Task: estimate the r2SCAN result for low-temperature covellite (CuS).
Answer: root-mean-square displacement of Cu along one axis at 0 K 0.055 angstrom and root-mean-square displacement of S along one axis at 0 K 0.051 angstrom

Task: estimate the r2SCAN result for Zn₃(AsO₄)₂·4H₂O in P-1, no. 2.
Answer: closest H–O contact distance 0.98 angstrom, closest As–O contact distance 1.68 angstrom and closest Zn–O contact distance 1.94 angstrom